First-principles data

r²SCAN+D4 predicts that CuHgSBr (Pmma) has a conventional cell volume of 378.4 Å³ and a number of atoms in the cell of 16. PET-OMAD-S (machine-learned potential) gives LaSbTe (P4/nmm) a conventional cell volume of 186.0 Å³ and a number of formula units Z of 2. MACE-MPA-0 (machine-learned potential) gives R8 silicon (remark: doubtful: this method may have relaxed the cell to another structure than the given one) a conventional cell volume (hexagonal axes, 24 atoms) of 441.8 Å³ and a volume per atom of 18.41 Å³. r2SCAN gives Fr2C2O4·H2O (C2/c) a conventional cell volume (44 atoms) of 767.8 Å³. r2SCAN predicts that Pd2Cu6Ge (C2/m) has a conventional cell volume of 234.0 Å³, a number of atoms in the cell of 18 and a volume per atom of 13.00 Å³. HSEsol predicts that Sn$_3$GeSe$_4$ (Pmc2$_1$) has a conventional cell volume of 404.3 Å³ and a number of formula units Z of 2. r2SCAN gives CsAu3Se2 (P-3m1) a conventional cell volume of 189.1 Å³ and a number of atoms in the cell of 6. r²SCAN+rVV10 predicts that Na$_2$PtO$_2$ (Immm) has a conventional cell volume (Z = 2) of 133.2 Å³. LDA gives PbZnSe2 (I4/mcm) a conventional cell volume (16 atoms) of 360.5 Å³. rigid-ion Morse (force field) gives fluorite-type germanium dioxide a conventional cell volume (12 atoms) of 107.3 Å³. SevenNet-l3i5 (machine-learned potential) predicts that ordered SrSe$_{0.5}$Te$_{0.5}$ (R3m) has a conventional cell volume (hexagonal axes) of 417.3 Å³ and a number of atoms in the cell of 12. r2SCAN predicts that HgIn2S4 (Fd-3m) has a conventional cell volume of 1309 Å³ and a number of formula units Z of 8. PBE+U gives Na$_4$Ag$_2$Mn$_3$O$_6$ (C2/c) a conventional cell volume of 893.4 Å³ and a number of formula units Z of 4. PBEsol gives Ru$_3$CuCo$_3$ (R3m) a conventional cell volume (hexagonal axes) of 250.7 Å³ and a number of atoms in the cell of 21. HISS+SOC predicts that Nb$_4$PdAg (Cmmm) has a conventional cell volume (Z = 2) of 203.6 Å³ and a volume per atom of 16.97 Å³. HSE06+D3 gives ScGeSe (P$\bar{3}$m1) a conventional cell volume of 132.2 Å³ and a number of atoms in the cell of 6. BEEF-vdW gives UCuSb2 (P4/nmm) a conventional cell volume (Z = 2) of 185.8 Å³. PET-MAD-S 1.6 (machine-learned potential) predicts that Hf$_4$Si$_3$Ge (Pm) has a conventional cell volume of 137.7 Å³, a number of formula units Z of 1 and a volume per atom of 17.21 Å³. PBEsol predicts that Al5AsSb4 (R3m) has a conventional cell volume (hexagonal axes) of 840.7 Å³ and a number of formula units Z of 3. r²SCAN+rVV10 predicts that K$_2$AgZnCl$_5$ (Cmc2$_1$) has a conventional cell volume of 898.2 Å³, a number of atoms in the cell of 36 and a volume per atom of 24.95 Å³. r2SCAN gives CaPt$_2$Si$_4$ (Pnma) a conventional cell volume of 450.8 Å³ and a number of formula units Z of 4. revPBE+D3 predicts that orthorhombic iodine has a conventional cell volume (8 atoms) of 308.8 Å³ and a volume per atom of 38.60 Å³. r2SCAN predicts that epsilon-titanium hydride (I4/mmm) has a conventional cell volume of 42.60 Å³ and a number of atoms in the cell of 6. MACE-MPA-0 (machine-learned potential) gives PbCrF$_6$ (R$\bar{3}$m) a conventional cell volume (hexagonal axes) of 329.2 Å³ and a number of formula units Z of 3. HSEsol predicts that HgZnSn$_2$As$_4$ (I$\bar{4}$) has a conventional cell volume of 417.3 Å³ and a number of formula units Z of 2. r2SCAN gives NdZn$_4$Ge (P$\bar{6}$m2) a conventional cell volume (Z = 1) of 107.8 Å³ and a volume per atom of 17.97 Å³. r²SCAN+rVV10 predicts that PbSnTe$_2$ (Pmc2$_1$) has a conventional cell volume (Z = 2) of 264.2 Å³. PBE gives InAlSb$_2$ (R3m) a conventional cell volume (hexagonal axes) of 398.6 Å³ and a number of formula units Z of 3. r²SCAN+rVV10 gives CsTe$_3$Se (P$\bar{1}$) a conventional cell volume (10 atoms) of 390.7 Å³. r²SCAN+rVV10 predicts that LiOH·2H$_2$O (P4mm) has a conventional cell volume of 73.26 Å³ and a number of formula units Z of 1. CHGNet 0.3.0 (machine-learned potential) predicts that CuFeOS (P3m1) (remark: not the ground state) has a conventional cell volume (Z = 1) of 60.78 Å³. r2SCAN gives NbMn$_2$Ni$_9$ (P4/mmm) a conventional cell volume of 138.2 Å³, a number of formula units Z of 1 and a volume per atom of 11.52 Å³.